crystal & space group & method & result \\
\hline
La$_{2}$Ni$_{9}$Ga & #65 & r2SCAN meta-GGA & unit cell volume (Z = 2) 342.5 Å³ \\
Mg$_{4}$ZnS$_{5}$ & #160 & PET-MAD-S 1.6 (machine-learned potential) & unit cell volume (hexagonal axes) 661.4 Å³; number of formula units Z 3 \\